Simulation summary

Compound; Symmetry; Method; Result
rhombohedral Ce1 N5 Pa4; #166; r2SCAN; "d_NN(Pa–N) 2.42 Å; d_NN(Ce–N) 2.57 Å"
tetragonal Bi1 La5 Ni2; #140; r2SCAN; magnetization M 0.09 Bohr magnetons per atom